At the r2SCAN shifted to the HSE06 gap with spin–orbit coupling level, K2PbSnCl6 [R3] shows a refractive index n (λ → ∞) of 1.91, an electronic part of the relative permittivity (ε_el) of 3.63, a RI at 589 nm of 2.00, a Δn (long-wavelength limit) of 0.041, a 589 nm birefringence of 0.051 and a reciprocal dispersive power of 11.

At the r2SCAN shifted to the HSE06 gap level, KAgO2 [Pmmm] shows a refractive index n (λ → ∞) of 2.17, an electronic part of the relative permittivity (ε_el) of 4.73, a RI at 589 nm of 2.32, a Δn (long-wavelength limit) of 0.798, a 589 nm birefringence of 0.979 and a lowest photon energy with direct absorption coefficient α_dir ≥ 1 μm⁻¹ of 3.22 eV.

At the r2SCAN+rVV10 shifted to the HSE06 gap level, CsNaLaCl5 [C2/c] shows a refractive index n (λ → ∞) of 1.60, an electronic part of the relative permittivity (ε_el) of 2.56, a RI at 589 nm of 1.62, a Δn (long-wavelength limit) of 0.025, a 589 nm birefringence of 0.027 and a reciprocal dispersive power of 44.

According to r2SCAN shifted to the HSE06 gap, PuNbO4 [C2/c] has a refractive index n (λ → ∞) of 2.23, an electronic part of the relative permittivity (ε_el) of 4.99, a RI at 589 nm of 2.35, a Δn (long-wavelength limit) of 0.124, a 589 nm birefringence of 0.173 and a lowest photon energy with direct absorption coefficient α_dir ≥ 1 μm⁻¹ of 2.72 eV.

According to r2SCAN+rVV10 shifted to the HSE06 gap, Li2AgBiBr6 [C2] has a refractive index n (λ → ∞) of 2.16, an electronic part of the relative permittivity (ε_el) of 4.66, a RI at 589 nm of 2.27, a Δn (long-wavelength limit) of 0.091, a 589 nm birefringence of 0.126 and a reciprocal dispersive power of 13.

According to r2SCAN+U shifted to the HSE06 gap, CoSb(PO4)2 [P-1] has a refractive index n (λ → ∞) of 1.79, an electronic part of the relative permittivity (ε_el) of 3.21, a RI at 589 nm of 1.83, a Δn (long-wavelength limit) of 0.046, a 589 nm birefringence of 0.050 and a reciprocal dispersive power of 32.

According to r2SCAN shifted to the HSE06 gap, YScGeO5 [C2/c] has a refractive index n (λ → ∞) of 1.89, an electronic part of the relative permittivity (ε_el) of 3.56, a RI at 589 nm of 1.92, a Δn (long-wavelength limit) of 0.087, a 589 nm birefringence of 0.092 and a reciprocal dispersive power of 44.

At the r2SCAN+rVV10 shifted to the HSE06 gap level, CuUI6 [C2] shows a refractive index n (λ → ∞) of 2.47, an electronic part of the relative permittivity (ε_el) of 6.12, a RI at 589 nm of 2.53, a Δn (long-wavelength limit) of 0.329, a 589 nm birefringence of 0.393 and a lowest photon energy with direct absorption coefficient α_dir ≥ 1 μm⁻¹ of 1.38 eV.

According to r2SCAN+rVV10 shifted to the HSE06 gap, ordered Cs1.5RbK0.5As [P3m1] has a refractive index n (λ → ∞) of 2.65, an electronic part of the relative permittivity (ε_el) of 7.00, a RI at 589 nm of 2.42, a Δn (long-wavelength limit) of 0.081, a 589 nm birefringence of 1.273 and a lowest photon energy with direct absorption coefficient α_dir ≥ 1 μm⁻¹ of 0.84 eV.

At the r2SCAN+rVV10 shifted to the HSE06 gap level, C10H8CuN2O6PV [P-1] shows a refractive index n (λ → ∞) of 1.82, an electronic part of the relative permittivity (ε_el) of 3.32, a RI at 589 nm of 1.87, a Δn (long-wavelength limit) of 0.339, a 589 nm birefringence of 0.381 and a reciprocal dispersive power of 24.

At the r2SCAN+U shifted to the HSE06 gap level, La2CoPtO6 [R-3] shows a refractive index n (λ → ∞) of 2.35, an electronic part of the relative permittivity (ε_el) of 5.53, a RI at 589 nm of 2.45, a Δn (long-wavelength limit) of 0.073, a 589 nm birefringence of 0.077 and a reciprocal dispersive power of 17.

According to r2SCAN+rVV10 shifted to the HSE06 gap, C13H13BrN2O3 [P-1] has a refractive index n (λ → ∞) of 1.74, an electronic part of the relative permittivity (ε_el) of 3.02, a RI at 589 nm of 1.77, a Δn (long-wavelength limit) of 0.201, a 589 nm birefringence of 0.221 and a reciprocal dispersive power of 29.

At the r2SCAN shifted to the HSE06 gap level, LiGdOSe [P4/nmm] shows a refractive index n (λ → ∞) of 2.28, an electronic part of the relative permittivity (ε_el) of 5.19, a RI at 589 nm of 2.37, a Δn (long-wavelength limit) of 0.091, a 589 nm birefringence of 0.106 and a reciprocal dispersive power of 19.

According to r2SCAN shifted to the HSE06 gap, Cm(CN2)Cl [P21/m] has a refractive index n (λ → ∞) of 2.11, an electronic part of the relative permittivity (ε_el) of 4.46, a RI at 589 nm of 2.16, a Δn (long-wavelength limit) of 0.413, a 589 nm birefringence of 0.451 and a reciprocal dispersive power of 33.

According to r2SCAN+U+rVV10 shifted to the HSE06 gap, PaTiBr6 [C2/m] has a refractive index n (λ → ∞) of 1.97, an electronic part of the relative permittivity (ε_el) of 3.88, a RI at 589 nm of 2.06, a Δn (long-wavelength limit) of 0.135, a 589 nm birefringence of 0.208 and a lowest photon energy with direct absorption coefficient α_dir ≥ 1 μm⁻¹ of 2.81 eV.

At the r2SCAN+rVV10 shifted to the HSE06 gap level, GdHBrCl [P-6m2] shows a refractive index n (λ → ∞) of 1.97, an electronic part of the relative permittivity (ε_el) of 3.88, a RI at 589 nm of 2.01, a Δn (long-wavelength limit) of 0.086, a 589 nm birefringence of 0.096 and a reciprocal dispersive power of 35.

At the r2SCAN+rVV10 shifted to the HSE06 gap level, Tl3LaPu2S6 [C2/m] shows a refractive index n (λ → ∞) of 2.45, an electronic part of the relative permittivity (ε_el) of 6.01, a RI at 589 nm of 2.58, a Δn (long-wavelength limit) of 0.067, a 589 nm birefringence of 0.107 and a lowest photon energy with direct absorption coefficient α_dir ≥ 1 μm⁻¹ of 2.73 eV.

At the r2SCAN+rVV10 shifted to the HSE06 gap level, POCl2F [P21/c] shows a refractive index n (λ → ∞) of 1.61, an electronic part of the relative permittivity (ε_el) of 2.58, a RI at 589 nm of 1.62, a Δn (long-wavelength limit) of 0.034, a 589 nm birefringence of 0.036 and a reciprocal dispersive power of 57.

At the r2SCAN+rVV10 shifted to the HSE06 gap level, C11H11BrN2O2 [P21] shows a refractive index n (λ → ∞) of 1.73, an electronic part of the relative permittivity (ε_el) of 2.98, a RI at 589 nm of 1.76, a Δn (long-wavelength limit) of 0.129, a 589 nm birefringence of 0.146 and a reciprocal dispersive power of 30.

At the r2SCAN shifted to the HSE06 gap level, Li2YZrF8 [I-4] shows a refractive index n (λ → ∞) of 1.52, an electronic part of the relative permittivity (ε_el) of 2.32, a RI at 589 nm of 1.53, a Δn (long-wavelength limit) of 0.007, a 589 nm birefringence of 0.006 and a lowest photon energy with direct absorption coefficient α_dir ≥ 1 μm⁻¹ of 2.80 eV.

At the r2SCAN shifted to the HSE06 gap level, Zn4NiSe5 [P1] shows a refractive index n (λ → ∞) of 2.52, an electronic part of the relative permittivity (ε_el) of 6.35, a RI at 589 nm of 2.90, a Δn (long-wavelength limit) of 0.092, a 589 nm birefringence of 0.390 and a lowest photon energy with direct absorption coefficient α_dir ≥ 1 μm⁻¹ of 2.02 eV.

At the r2SCAN shifted to the HSE06 gap level, Cu11V6O26 [P-1] shows a refractive index n (λ → ∞) of 2.26, an electronic part of the relative permittivity (ε_el) of 5.11, a RI at 589 nm of 2.38, a Δn (long-wavelength limit) of 0.144, a 589 nm birefringence of 0.151 and a reciprocal dispersive power of 12.

Measurements on Zn2SiO4 (willemite, R-3) find a refractive index of 1.69 (at 589 nm, single value). Measurements on Zn2SiO4 (β) find a size of the birefringence of 0.009 (at 589 nm). At the r2SCAN shifted to the HSE06 gap level, Zn2SiO4 [I-42m] shows a refractive index n (λ → ∞) of 1.69, an electronic part of the relative permittivity (ε_el) of 2.84, a RI at 589 nm of 1.71, a Δn (long-wavelength limit) of 0.015, a 589 nm birefringence of 0.015 and a reciprocal dispersive power of 53.

At the r2SCAN+rVV10 shifted to the HSE06 gap level, ordered Mg0.75Hg0.25Cl2 [R-3m] shows a refractive index n (λ → ∞) of 1.79, an electronic part of the relative permittivity (ε_el) of 3.19, a RI at 589 nm of 1.82, a Δn (long-wavelength limit) of 0.046, a 589 nm birefringence of 0.051 and a reciprocal dispersive power of 36.

According to r2SCAN shifted to the HSE06 gap, Tl3Sc2US6 [C2/m] has a refractive index n (λ → ∞) of 3.07, an electronic part of the relative permittivity (ε_el) of 9.42, a RI at 589 nm of 2.51, a Δn (long-wavelength limit) of 0.103, a 589 nm birefringence of 0.458 and a lowest photon energy with direct absorption coefficient α_dir ≥ 1 μm⁻¹ of 1.08 eV.

According to r2SCAN shifted to the HSE06 gap, LiZnVO4 [Imma] has a refractive index n (λ → ∞) of 2.11, an electronic part of the relative permittivity (ε_el) of 4.46, a RI at 589 nm of 2.18, a Δn (long-wavelength limit) of 0.010, a 589 nm birefringence of 0.015 and a reciprocal dispersive power of 24.

At the r2SCAN+rVV10 shifted to the HSE06 gap level, C12H16CaK2N12O16 [C2/m] shows a refractive index n (λ → ∞) of 1.66, an electronic part of the relative permittivity (ε_el) of 2.76, a RI at 589 nm of 1.68, a Δn (long-wavelength limit) of 0.329, a 589 nm birefringence of 0.352 and a reciprocal dispersive power of 43.

At the r2SCAN shifted to the HSE06 gap level, BaTeF6 [P21/c] shows a refractive index n (λ → ∞) of 1.61, an electronic part of the relative permittivity (ε_el) of 2.60, a RI at 589 nm of 1.63, a Δn (long-wavelength limit) of 0.051, a 589 nm birefringence of 0.054 and a reciprocal dispersive power of 51.

At the r2SCAN shifted to the HSE06 gap level, CsAcF4 [P4/mmm] shows a refractive index n (λ → ∞) of 1.51, an electronic part of the relative permittivity (ε_el) of 2.29, a RI at 589 nm of 1.52, a Δn (long-wavelength limit) of 0.007, a 589 nm birefringence of 0.008 and a reciprocal dispersive power of 91.

At the r2SCAN shifted to the HSE06 gap level, Na2ErPuO6 [R-3] shows a refractive index n (λ → ∞) of 2.14, an electronic part of the relative permittivity (ε_el) of 4.57, a RI at 589 nm of 2.26, a Δn (long-wavelength limit) of 0.013, a 589 nm birefringence of 0.019 and a reciprocal dispersive power of 11.

At the r2SCAN+U shifted to the HSE06 gap level, RbFeTeO6 [P312] shows a refractive index n (λ → ∞) of 2.14, an electronic part of the relative permittivity (ε_el) of 4.60, a RI at 589 nm of 2.38, a Δn (long-wavelength limit) of 0.268, a 589 nm birefringence of 0.414 and a lowest photon energy with direct absorption coefficient α_dir ≥ 1 μm⁻¹ of 2.74 eV.

According to r2SCAN+U shifted to the HSE06 gap, KUCl5 [C2/c] has a refractive index n (λ → ∞) of 1.65, an electronic part of the relative permittivity (ε_el) of 2.72, a RI at 589 nm of 1.68, a Δn (long-wavelength limit) of 0.060, a 589 nm birefringence of 0.066 and a reciprocal dispersive power of 32.